Simulation summary

compound; symmetry; method; remark; result
Ni4GaGe; Pmc2_1; r²SCAN; -; magnetic moment 0.00 μB/formula unit
MnFe2NiGe2; P3m1; GGA-PBE; another spin order may be lower; total magnetic moment 5.92 μB per formula unit
Na2PdPtH6; Fm-3m; r²SCAN; -; magnetic moment per formula unit 0.00 μB
cubic perovskite SrSiO3; -; r²SCAN; -; total spin moment per formula unit 0.00 μB
Cs2PbO3; Cmcm; r²SCAN; -; magnetic moment per formula unit 0.00 μB
CaMn2NbO6; P1; r²SCAN; another spin order may be lower; total magnetization per formula unit 1.0 Bohr magnetons
Eu3S4; I-43d; HSE06+D3; -; magnetic moment 19.00 μB per formula unit
MnSbO2I; P2_1/m; AM05+U; not the ground state; total magnetization per formula unit 5.0 Bohr magnetons